According to r²SCAN+rVV10 with HSE06 band edges, P6̄c2 BaTiSi₃O₉(0001) on an I4/mmm Ba₂ZnN₂(110) substrate has a valence-band edge of the film above that of the substrate of -3.11 eV and a conduction-band edge of the film above that of the substrate of 0.772 eV.

According to r²SCAN+rVV10 with HSE06 band edges, Immm Na2PtO2(011) on Fm-3m CaF2(110), fit 2 has a valence-band edge of the film above that of the substrate of 4.88 eV and a conduction-band edge of the film above that of the substrate of -1.42 eV.

According to r²SCAN+rVV10 with HSE06 band edges, Fm3̄m BaF₂(110) on a Fd3̄m Ca₂Nb₂O₇(110) substrate has a valence-band edge of the film above that of the substrate of -3.09 eV and a conduction-band edge of the film above that of the substrate of 2.82 eV.

At the r²SCAN+rVV10 with HSE06 band edges level, P3̄m1 SrZn₂As₂(0001) on a P6₃mc InN(0001)A substrate shows a valence-band edge of the film above that of the substrate of 1.04 eV and a conduction-band edge of the film above that of the substrate of 1.44 eV.

According to r²SCAN+rVV10 with dielectric-dependent hybrid r²SCAN band edges, I4̄2d CuInTe₂(110) on an I4̄2d CuGaTe₂(110) substrate has a valence-band edge of the film above that of the substrate of -0.01 eV.

At the r²SCAN+rVV10 with HSE06 band edges level, R-3c Al2O3(01-12) on R-3m B(01-12) shows a valence-band edge of the film above that of the substrate of -4.79 eV and a conduction-band edge of the film above that of the substrate of 1.35 eV.

According to r²SCAN+rVV10 with HSE06 band edges, P4̄m2 Ga₂AsP(100) [zincblende (110)] on a Pnma P₂O₅(100) substrate has a valence-band edge of the film above that of the substrate of 5.81 eV and a conduction-band edge of the film above that of the substrate of -0.04 eV.

At the r²SCAN+rVV10 with HSE06 band edges level, Pnna SnWO₄(010) on a P4₁2₁2 SiO₂(101) substrate shows a valence-band edge of the film above that of the substrate of 3.22 eV and a conduction-band edge of the film above that of the substrate of -2.56 eV.

According to r²SCAN+rVV10 with HSE06 band edges, Fm3̄m BaF₂(110) on a Pnma Ca₂Si(011) substrate has a valence-band edge of the film above that of the substrate of -7.70 eV and a conduction-band edge of the film above that of the substrate of 0.459 eV.

At the r²SCAN+rVV10 with HSE06 band edges level, I-42d AgGaS2(110) on Cmcm Ta3N5(001) shows a valence-band edge of the film above that of the substrate of 0.268 eV and a conduction-band edge of the film above that of the substrate of 0.304 eV.

According to r²SCAN+rVV10 with HSE06 band edges, Pmc2₁ ScAlN₂(010) [wurtzite (10-10)] on a P3̄m1 La₂O₃(0001) substrate has a valence-band edge of the film above that of the substrate of 1.58 eV and a conduction-band edge of the film above that of the substrate of 0.51 eV.

According to r²SCAN+rVV10 with HSE06 band edges, Fd3̄m Si(100) on a C2/m Sc₂Si₂O₇(110) substrate, fit 2 has a valence-band edge of the film above that of the substrate of 4.42 eV and a conduction-band edge of the film above that of the substrate of -0.853 eV.

According to r²SCAN+rVV10 with HSE06 band edges, Fm-3m LuN(100) on P21/c TaON(100) has a valence-band edge of the film above that of the substrate of 2.87 eV and a conduction-band edge of the film above that of the substrate of 0.855 eV.

According to r²SCAN+rVV10 with HSE06 band edges, Fm-3m Li2Se(110) on Fd-3m Ge(110), fit 2 has a valence-band edge of the film above that of the substrate of -2.42 eV and a conduction-band edge of the film above that of the substrate of 0.583 eV.

According to r²SCAN+rVV10 with HSE06 band edges, Fm3̄m CaTe(100) on a R3̄m CuInO₂(011̄2) substrate has a valence-band edge of the film above that of the substrate of 0.681 eV and a conduction-band edge of the film above that of the substrate of 1.02 eV.

At the r²SCAN+rVV10 with HSE06 band edges level, Fd3̄m MgAl₂O₄(110) on a F4̄3m SiGe(110) substrate shows a valence-band edge of the film above that of the substrate of -4.65 eV and a conduction-band edge of the film above that of the substrate of 1.61 eV.

At the r²SCAN+rVV10 with HSE06 band edges level, Fm-3m CrN(100) on Fm-3m CaTe(100) shows a valence-band edge of the film above that of the substrate of 0.17 eV and a conduction-band edge of the film above that of the substrate of -0.24 eV.

At the r²SCAN+rVV10 with HSE06 band edges level, R3̄c AlF₃(011̄2) on a Fm3̄m ZrO₂(110) substrate shows a valence-band edge of the film above that of the substrate of -7.62 eV and a conduction-band edge of the film above that of the substrate of -1.87 eV.

According to r²SCAN+rVV10 with HSE06 band edges, P21/c ZrO2(11-1) on Fm-3m Tl2PtCl6(100) has a valence-band edge of the film above that of the substrate of -0.76 eV and a conduction-band edge of the film above that of the substrate of 1.88 eV.

At the r²SCAN+rVV10 with dielectric-dependent hybrid r²SCAN band edges level, I4̄2d ZnGeAs₂(100) on a P4̄m2 InGaP₂(001) [zincblende (100)] substrate, fit 3 (remark: not checked against measurements) shows a valence-band edge of the film above that of the substrate of 0.51 eV and a conduction-band edge of the film above that of the substrate of -0.41 eV.

According to r²SCAN+rVV10 with HSE06 band edges, P2₁/m In₆S₇(001) on a Pnnm InS(010) substrate has a valence-band edge of the film above that of the substrate of 0.476 eV and a conduction-band edge of the film above that of the substrate of -0.706 eV.

According to r²SCAN+rVV10, F-43m GaAs(110) on I-42d ZnSnP2(110) (remark: not checked against measurements) has a valence-band edge of the film above that of the substrate of 0.26 eV and a conduction-band edge of the film above that of the substrate of -0.10 eV. Experimentally, the interface of GaAs with ZnSnP2 has a valence band offset of 0.13 eV (GaAs's edge is the higher, staggered gaps) and a conduction band offset of 0.03 eV (GaAs's edge is the higher, staggered gaps).

At the r²SCAN+rVV10 with HSE06 band edges level, P4₂/mnm MgF₂(100) on a P4₂/mnm TiO₂(100) substrate, fit 2 shows a valence-band edge of the film above that of the substrate of -3.12 eV and a conduction-band edge of the film above that of the substrate of 3.14 eV.